Calculated properties

Crystal  Space group  Theory  Result
C20H20Cl2N4PtS4  P-1  r2SCAN+rVV10  second-order elastic constant C11 21.0 GPa; second-order elastic constant C12 8.3 GPa; second-order elastic constant C13 6.4 GPa; second-order elastic constant C22 28.8 GPa; second-order elastic constant C23 8.2 GPa; second-order elastic constant C33 20.5 GPa
VRh4Pt2  C2/m  r²SCAN  second-order elastic constant C46 -9.4 GPa
Y3Mg3CuAuGa  P-6  r²SCAN  second-order elastic constant C11 102 GPa; second-order elastic constant C12 40.4 GPa; second-order elastic constant C13 59.9 GPa; second-order elastic constant C33 88.0 GPa; second-order elastic constant C44 56.9 GPa
C11H11NO3  P-1  r2SCAN+rVV10  second-order elastic constant C44 7.3 GPa; second-order elastic constant C55 5.9 GPa; second-order elastic constant C66 11.6 GPa; second-order elastic constant C14 -0.3 GPa; second-order elastic constant C15 0.9 GPa; second-order elastic constant C16 9.1 GPa
LaNi4Pt  Cmmm  r²SCAN  second-order elastic constant C11 231 GPa; second-order elastic constant C12 121 GPa; second-order elastic constant C13 108 GPa; second-order elastic constant C22 241 GPa; second-order elastic constant C23 99.6 GPa; second-order elastic constant C33 294 GPa
CaIn2N2  R-3m  r²SCAN  second-order elastic constant C11 227 GPa; second-order elastic constant C12 71.3 GPa; second-order elastic constant C13 42.5 GPa; second-order elastic constant C33 181 GPa; second-order elastic constant C44 13.4 GPa; second-order elastic constant C14 20.4 GPa
C8H6Cl2Cu2N4  P21/c  r2SCAN+rVV10  second-order elastic constant C11 27.8 GPa; second-order elastic constant C12 22.1 GPa; second-order elastic constant C13 21.0 GPa; second-order elastic constant C22 24.4 GPa; second-order elastic constant C23 16.2 GPa; second-order elastic constant C33 31.5 GPa
Sr2AgIn  P21/m  r²SCAN  second-order elastic constant C11 42.2 GPa; second-order elastic constant C12 28.7 GPa; second-order elastic constant C13 13.9 GPa; second-order elastic constant C22 38.2 GPa; second-order elastic constant C23 28.1 GPa; second-order elastic constant C33 33.9 GPa
C5H9NO2  P212121  r2SCAN+rVV10  second-order elastic constant C11 53.2 GPa; second-order elastic constant C12 17.0 GPa; second-order elastic constant C13 9.4 GPa; second-order elastic constant C22 27.4 GPa; second-order elastic constant C23 12.7 GPa; second-order elastic constant C33 28.0 GPa
monoclinic FeGe  -  r²SCAN  second-order elastic constant C46 1.7 GPa
K2Na2Sm4Nb2O13  C2/c  r²SCAN  second-order elastic constant C46 2.5 GPa
MgTi3Pd12  P4/mmm  r²SCAN  second-order elastic constant C11 241 GPa; second-order elastic constant C12 152 GPa; second-order elastic constant C13 143 GPa; second-order elastic constant C33 236 GPa; second-order elastic constant C44 103 GPa; second-order elastic constant C66 110 GPa
SrCu3P2  C2/m  r²SCAN  second-order elastic constant C46 4.6 GPa
Ti3Fe4Si4  Immm  r²SCAN  second-order elastic constant C11 209 GPa; second-order elastic constant C12 120 GPa; second-order elastic constant C13 117 GPa; second-order elastic constant C22 258 GPa; second-order elastic constant C23 69.6 GPa; second-order elastic constant C33 290 GPa
ZrSe  Pnma  r²SCAN  second-order elastic constant C11 182 GPa; second-order elastic constant C12 88.0 GPa; second-order elastic constant C13 102 GPa; second-order elastic constant C22 172 GPa; second-order elastic constant C23 64.2 GPa; second-order elastic constant C33 159 GPa
double perovskite Sr2DyNbO6  -  r²SCAN  second-order elastic constant C44 81.4 GPa; second-order elastic constant C55 73.1 GPa; second-order elastic constant C66 88.4 GPa; second-order elastic constant C15 -1.1 GPa; second-order elastic constant C25 6.7 GPa; second-order elastic constant C35 -8.1 GPa
Zn2MnSe3  Cc  r2SCAN and PBEsol+U  second-order elastic constant C11 98.6 GPa; second-order elastic constant C12 46.3 GPa; second-order elastic constant C13 38.7 GPa; second-order elastic constant C22 98.6 GPa; second-order elastic constant C23 38.7 GPa; second-order elastic constant C33 103 GPa
UPSe  P4/nmm  r²SCAN  second-order elastic constant C11 159 GPa; second-order elastic constant C12 54.9 GPa; second-order elastic constant C13 58.7 GPa; second-order elastic constant C33 117 GPa; second-order elastic constant C44 43.1 GPa; second-order elastic constant C66 69.0 GPa
Cd2Ge2AsP3  C2  r²SCAN  second-order elastic constant C44 47.0 GPa; second-order elastic constant C55 31.3 GPa; second-order elastic constant C66 49.5 GPa; second-order elastic constant C15 -15.5 GPa; second-order elastic constant C25 1.6 GPa; second-order elastic constant C35 9.6 GPa
Rb4MnBr6  R-3c  r2SCAN+U+rVV10  second-order elastic constant C11 28.1 GPa; second-order elastic constant C12 11.4 GPa; second-order elastic constant C13 10.0 GPa; second-order elastic constant C33 36.1 GPa; second-order elastic constant C44 10.9 GPa; second-order elastic constant C14 -0.6 GPa
Pt5Cu3  R-3m  r²SCAN  second-order elastic constant C11 381 GPa; second-order elastic constant C12 166 GPa; second-order elastic constant C13 160 GPa; second-order elastic constant C33 359 GPa; second-order elastic constant C44 69.3 GPa; second-order elastic constant C14 22.8 GPa
CaMnB4  Cmmm  r²SCAN  second-order elastic constant C44 179 GPa; second-order elastic constant C55 181 GPa; second-order elastic constant C66 205 GPa
K2CdSb(SH)S3  P-1  r2SCAN+rVV10  second-order elastic constant C24 -2.2 GPa; second-order elastic constant C25 -0.2 GPa; second-order elastic constant C26 -2.2 GPa; second-order elastic constant C34 1.4 GPa; second-order elastic constant C35 2.1 GPa; second-order elastic constant C36 0.0 GPa
Zr8Si  I4/mmm  r²SCAN  second-order elastic constant C11 147 GPa; second-order elastic constant C12 76.6 GPa; second-order elastic constant C13 84.1 GPa; second-order elastic constant C33 127 GPa; second-order elastic constant C44 55.5 GPa; second-order elastic constant C66 27.9 GPa